Compound  Space group  Method  Remark  Total spin moment [μB per formula unit]
IrCuBaO5  C2/c  r²SCAN+U  -  0.00
perovskite thallium manganese trifluoride  -  GGA-PBEsol  -  0.00
Mn2CaF10  C2  r²SCAN+U  -  0.00
Al17ReWZr35C18  P3m1  r²SCAN  the magnetic order is undecided  0.74
RhAl2O5  P-1  r²SCAN  the magnetic order is undecided  0.00
Ru9Al7  Pm-3m  r²SCAN  -  0.00
Mg4Sb2O9  P-3c1  r²SCAN+rVV10  -  0.00
AuNb2  I4/mmm  r²SCAN  -  0.00
lanthanum orthoarsenate (LaAsO4)  P6222  r²SCAN0  -  0.00
TaTiO4  Cmmm  GGA-PBEsol  -  0.59
Fe2CuNb3  P4/mmm  GGA-PBEsol  doubtful: it relaxed to a cell whose proportions differ from the given one's by over 8%; another spin order may be lower  1.54
AmAs  R-3m  SCAN+rVV10  not the ground state  0.00
Ru3Ba2O10  C2/m  r²SCAN  -  0.09
VFe4  Fmmm  DFT-LDA  other calculations of this phase find no net moment  8.18
MoLi4O5  P-1  r²SCAN  -  0.00
PdGa5  I4/mcm  r²SCAN  -  0.00
Sr8Cu4NO32As7  Pm  GGA-PBEsol  -  0.00
Ti7CuC6N2  Fm-3m  r²SCAN  -  0.00
SrTa2N4  P2/m  r²SCAN  -  0.00
SnHfS3  P21/c  r²SCAN+rVV10  -  0.00
Al2CuCo  P4/mmm  GGA-PBEsol  -  0.4
InNb3N4  Pm-3m  GGA-PBEsol  -  0.00
Rh2RuCr  Pmm2  r²SCAN  -  0.00
calcium sulphite (CaSO3)  Pnma  GGA-PBE  -  0.00